Simulation summary

r2SCAN+D4 gives Y$_{2}$Bi$_{2}$Te$_{3}$ [R-3m] a conventional cell volume (hexagonal axes, Z = 3) of 745.7 Å³.
PBE+SOC predicts that B8 barium oxide has a volume of the conventional unit cell (4 atoms) of 83.69 Å³.